First-principles data

compound & symmetry & theory & mean imaginary dielectric constant ε₂ due to interband transitions at wavelengths of 800 to 2500 nm \\
\hline
CuAg5 & Cm & DFT-r2SCAN & 3.5 \\